First-principles data

Task: estimate the DFT (LDA) result for Mg₆CdIn in P-6m2 (remark: doubtful: it includes the strain energy of another functional's geometry).
Answer: mixing enthalpy with respect to P63/mmc Mg₃Cd and P63/mmc Mg₃In 4.417 meV/atom